formula  symmetry  method  remark  result
rock salt AgCl  -  GFN1-xTB (tight binding)  -  unit cell volume 173.7 Å³; number of atoms in the cell 8; volume per atom 21.72 Å³
Ag4Ir4O13  F-43m  DFT-r2SCAN  -  unit cell volume 1021 Å³; number of formula units Z 4; volume per atom 12.16 Å³
LiTlBr4  P2_1/c  r²SCAN+rVV10  -  volume of the unit cell (24 atoms) 707.8 Å³; volume per atom 29.49 Å³
Co2NiSi6  P-3m1  optB88-vdW  -  conventional cell volume 117.3 Å³; number of formula units Z 1; volume per atom 13.04 Å³
c-BAs  -  DFT-PBE  -  cell volume 111.9 Å³; number of atoms in the cell 8
NiIrCu14  Amm2  DFT-r2SCAN  -  cell volume 371.2 Å³; number of atoms in the cell 32; volume per atom 11.60 Å³
Ba4PtAg  C2/m  DFT-HSE06  -  cell volume V (Z = 2) 602.1 Å³; volume per atom 50.17 Å³
InNbO2S2  Cmmm  DFT-PBE  -  unit-cell volume (Z = 2) 203.1 Å³; volume per atom 16.92 Å³
CaNb2O4  Cmcm  DFT-r2SCAN  -  conventional cell volume (28 atoms) 333.8 Å³
Bi8ScIn3Nb4O28  P2/m  DFT-HSE06  -  unit cell volume (Z = 1) 607.6 Å³; volume per atom 13.81 Å³
Ba3HfNb4O15  P4bm  DFT-r2SCAN  -  unit cell volume (46 atoms) 650.4 Å³; volume per atom 14.14 Å³
Ni2PI  R-3m  MACE-MPA-0 (machine-learned potential)  doubtful: it relaxed to a cell whose proportions differ from the given one's by over 8%  unit cell volume (hexagonal axes) 219.2 Å³; number of formula units Z 3
CdGePAs  Cc  SevenNet-0 (machine-learned potential)  -  conventional cell volume (16 atoms) 394.8 Å³; volume per atom 24.68 Å³
SrBi2O6  P-31m  HSE06+D3  -  volume of the unit cell 138.4 Å³; number of formula units Z 1; volume per atom 15.38 Å³
Ti2CAs  P63/mmc  DFT-r2SCAN  -  unit cell volume 106.1 Å³; number of atoms in the cell 8
La3Ru8B6  Fmmm  DFT-PBEsol  -  volume of the unit cell (Z = 4) 933.0 Å³